| crystal | space group | method | remark | result |
|---|---|---|---|---|
| rhombohedral ordered In0.75Ga0.25Te | R3m | rVV10 | - | volume of the unit cell (hexagonal axes) 856.4 Å³; number of atoms in the cell 24 |
| rhombohedral Ta2AsTe | R-3m | r2SCAN+rVV10 | - | unit cell volume (hexagonal axes) 499.4 Å³; number of atoms in the cell 24 |
| orthorhombic SrPtNi | Imma | DFT (PBEsol) | - | volume of the conventional unit cell 213.3 Å³; number of formula units Z 4; volume per atom 17.78 Å³ |
| tetragonal CaCdGe | P4/nmm | hybrid DFT (HSE06) | - | cell volume 144.2 Å³; number of atoms in the cell 6 |
| monoclinic Te2S3O13 | C2 | r2SCAN+rVV10 | - | unit cell volume (36 atoms) 519.1 Å³; volume per atom 14.42 Å³ |
| monoclinic Zr2Mo2CN | P2/m | r2SCAN+D3(BJ) | - | unit-cell volume 84.48 Å³; number of formula units Z 1; volume per atom 14.08 Å³ |
| monoclinic InGaSTe | Pm | DFT (PBE) | - | unit cell volume 248.3 Å³; number of formula units Z 2 |
| monoclinic Cu2TaO3 | P2/c | DFT (r2SCAN) | - | unit cell volume (12 atoms) 159.8 Å³ |
| orthorhombic Mo2Fe3B2 | Cmmm | DFT (r2SCAN) | - | unit cell volume (Z = 2) 155.3 Å³; volume per atom 11.09 Å³ |
| tetragonal Mg3Ir2Ag | P4/mmm | PET-OMat-S (machine-learned potential) | - | unit-cell volume (Z = 1) 96.78 Å³ |
| orthorhombic Ca23ZnTi4O32 | Cmmm | r2SCANh | - | unit cell volume 1645 Å³; number of formula units Z 2 |
| orthorhombic Hf3TiO8 | Fmm2 | SevenNet-0 (machine-learned potential) | - | unit cell volume 529.3 Å³; number of formula units Z 4 |
| MoIn26P27 | F-43m | r2SCAN+rVV10 | - | unit cell volume 5478 Å³; number of formula units Z 4; volume per atom 25.36 Å³ |
| LiAgF2 | R-3m | PET-MAD-S 1.6 (machine-learned potential) | - | cell volume (hexagonal axes, Z = 3) 131.4 Å³ |
| orthorhombic Sc4Ir3Pd | Cmmm | DFT (PBEsol) | - | volume of the unit cell (Z = 2) 263.6 Å³ |
| hexagonal RuRh3 | P63/mmc | r2SCAN+SOC | - | conventional cell volume (Z = 2) 109.5 Å³ |
| VSbO4 | I41md | r2SCANh | - | unit cell volume (24 atoms) 261.6 Å³ |
| orthorhombic Li3Pb2Br7 | Cmc21 | r2SCAN+rVV10 | - | unit cell volume (48 atoms) 1361 Å³ |
| tetragonal La2ScAlO6 | I4/m | DFT (PBEsol) | - | volume of the unit cell (20 atoms) 237.0 Å³ |
| cubic TaNi3 | Pm-3n | DFT (r2SCAN) | - | cell volume V 98.14 Å³; number of atoms in the cell 8 |
| monoclinic LiVO3 | P21/c | r2SCAN+U | - | unit cell volume 470.8 Å³; number of atoms in the cell 40 |
| α-KHF2 | I4/mcm | LAK | - | unit cell volume 204.5 Å³; number of atoms in the cell 16 |
| trigonal Mg3P2 | P-3m1 | MACE-MPA-0 (machine-learned potential) | - | unit cell volume 97.92 Å³; number of formula units Z 1 |
| orthorhombic CrZn3P4 | Pca21 | r2SCAN+rVV10 | - | cell volume (32 atoms) 529.6 Å³; volume per atom 16.55 Å³ |
| trigonal CdHgZnTe3 | P3m1 | DFT (PBEsol) | - | unit-cell volume 191.9 Å³; number of formula units Z 1 |
| rhombohedral ZnCuHf2O6 | R3 | DFT (r2SCAN) | doubtful | unit cell volume (hexagonal axes, 30 atoms) 342.2 Å³ |
| trigonal TiTa2W3 | P-3m1 | SCAN+rVV10 | - | conventional cell volume 97.00 Å³; number of formula units Z 1 |
| tetragonal Fe4PtPd2Ni3 | P4mm | DFT (PBEsol) | - | unit cell volume (10 atoms) 122.0 Å³ |
| tetragonal Sc2Ti2BiSb | I4mm | SevenNet-0 (machine-learned potential) | - | volume of the unit cell (Z = 2) 262.8 Å³ |
| rhombohedral Ta3MoO6 | R3 | DFT (PBEsol) | - | unit-cell volume (hexagonal axes) 333.4 Å³; number of atoms in the cell 30; volume per atom 11.11 Å³ |
| Ruddlesden-Popper Ba2SnO4 | I4/mmm | DFT (LDA) | - | cell volume (14 atoms) 222.1 Å³ |
| CaFeCuAs2 | I-4m2 | DFT (r2SCAN) | - | cell volume (Z = 2) 185.4 Å³ |